{"compound": "AlN (aluminum nitride)", "space_group": "Fm-3m", "system": "(111)-plane biaxial strain: -1.6%", "method": "MEAM (force field)", "energy relative to the unstrained cell [meV/atom]": 10.26, "mean in-plane stress, positive in tension [GPa]": -12.52}
{"compound": "Mg2SiO4", "space_group": "P-3m1", "system": "+3% biaxial strain in the (10-10) plane", "method": "GGA-PBEsol", "energy relative to the unstrained cell [meV/atom]": 14.65, "mean in-plane stress, positive in tension [GPa]": 7.211}
{"compound": "MgAl2", "space_group": "Fd-3m", "system": "-0.75% biaxial strain in the (001) plane", "method": "MACE-MPA-0 (machine-learned potential)", "energy relative to the unstrained cell [meV/atom]": 0.506, "mean in-plane stress, positive in tension [GPa]": -0.579}
{"compound": "ordered Cd0.5Zn0.5Te", "space_group": "P3m1", "system": "(0001)-plane biaxial strain: -0.5%", "method": "PET-MAD-S 1.6 (machine-learned potential)", "energy relative to the unstrained cell [meV/atom]": 0.373, "mean in-plane stress, positive in tension [GPa]": -0.382}
{"compound": "InAlAsSb", "space_group": "R3m", "system": "uniaxial [0001] strain of -1.5%, laterally clamped", "method": "PET-OMAD-S (machine-learned potential)", "energy relative to the unstrained cell [meV/atom]": 1.999, "uniaxial stress, positive in tension [GPa]": -1.488}
{"compound": "ordered RuGe0.25Si0.75", "space_group": "R3", "system": "(0001)-plane biaxial strain: +3%", "method": "PET-OMAD-S+D3(BJ) (machine-learned potential)", "energy relative to the unstrained cell [meV/atom]": 27.78, "mean in-plane stress, positive in tension [GPa]": 11.21}
{"compound": "t-zirconia", "system": "uniaxial [110] strain of +1%", "method": "rigid-ion Morse (force field)", "remark": "doubtful", "energy relative to the unstrained cell [meV/atom]": 2.153, "uniaxial stress, positive in tension [GPa]": 6.249}
{"compound": "Bi2S3 (bismuth sulfide)", "space_group": "R-3m", "system": "uniaxial [11-20] strain of +1%", "method": "CHGNet 0.3.0+D3(BJ) (machine-learned potential)", "energy relative to the unstrained cell [meV/atom]": 0.069, "uniaxial stress, positive in tension [GPa]": 0.048}
{"compound": "ordered Ge0.5Si0.5C", "space_group": "R3m", "system": "ε_biax = +3% in the (0001) plane, all other strains zero", "method": "GGA-PBEsol", "energy relative to the unstrained cell [meV/atom]": 29.67, "mean in-plane stress, positive in tension [GPa]": 13.02}
{"compound": "Fe2PdNi", "space_group": "P4/mmm", "system": "(001)-plane biaxial strain: +1.5%", "method": "MACE-MPA-0 (machine-learned potential)", "energy relative to the unstrained cell [meV/atom]": 3.332, "mean in-plane stress, positive in tension [GPa]": 2.714}
{"compound": "hexagonal InGaO3", "system": "uniaxial [0001] strain of -1.6%", "method": "GGA-PBEsol", "energy relative to the unstrained cell [meV/atom]": 1.901, "uniaxial stress, positive in tension [GPa]": -3.075}
{"compound": "layered LiRhO2", "system": "(0001)-plane biaxial strain: -3%", "method": "PET-OMAD-S (machine-learned potential)", "energy relative to the unstrained cell [meV/atom]": 15.51, "mean in-plane stress, positive in tension [GPa]": -9.032}
{"compound": "B2 cobalt aluminide", "space_group": "Pm-3m", "system": "(111)-plane biaxial strain: +1.5%", "method": "PET-MAD-S 1.6 (machine-learned potential)", "energy relative to the unstrained cell [meV/atom]": 6.192, "mean in-plane stress, positive in tension [GPa]": 5.733}
{"compound": "2H-zinc sulfide", "system": "(0001)-plane biaxial strain: +0.75%", "method": "r²SCAN", "energy relative to the unstrained cell [meV/atom]": 1.042, "mean in-plane stress, positive in tension [GPa]": 1.252}
{"compound": "cubic zinc selenide", "system": "(110)-plane biaxial strain: +3%", "method": "LDA", "energy relative to the unstrained cell [meV/atom]": 14.61, "mean in-plane stress, positive in tension [GPa]": 3.473}
{"compound": "rhombohedral aluminum carbide", "system": "(0001)-plane biaxial strain: +1.5%", "method": "r²SCAN", "energy relative to the unstrained cell [meV/atom]": 6.864, "mean in-plane stress, positive in tension [GPa]": 6.367}